DFT results

Ca6In5Bi [Cmmm] | r2SCAN (remark: metallic, and in good metals electrons carry most of the heat) | bulk/shear modulus ratio 1.73 | longitudinal sound velocity vL 3.65 km s⁻¹ | transverse elastic wave velocity vt 2.08 km s⁻¹ | vm 2.31 km s⁻¹ | Debye characteristic temperature 225 K | κ_min 0.46 W/mK